First-principles data

According to r2SCAN meta-GGA, AuLaCa₂ in No. 62 has a size of the La NMR quadrupolar coupling CQ of 28.2 MHz and a maximum lanthanum nuclear quadrupole resonance (NQR) frequency of 5.87 MHz.
At the r2SCAN meta-GGA level, Bi₂PdHf₆ in No. 189 shows a size of the Bi NMR quadrupolar coupling CQ of 13.0 MHz and a maximum bismuth nuclear quadrupole resonance (NQR) frequency of 2.16 MHz.
At the r2SCAN meta-GGA level, ZnRhRuHf in No. 47 shows a size of the Ru NMR quadrupolar coupling CQ of 82.2 MHz, a maximum ruthenium nuclear quadrupole resonance (NQR) frequency of 24.6 MHz, a rhodium electric field gradient (Vzz) of -8.10 ×10²¹ V/m², a ηQ(Rh) of 0.16, a zinc electric field gradient (Vzz) of 1.10 ×10²¹ V/m² and a ηQ(Zn) of 0.89.
At the r2SCAN meta-GGA level, Zn₃Ir₂Sc₃ in No. 189 shows a size of the Zn NMR quadrupolar coupling CQ of 20.2 MHz and a maximum zinc nuclear quadrupole resonance (NQR) frequency of 5.95 MHz.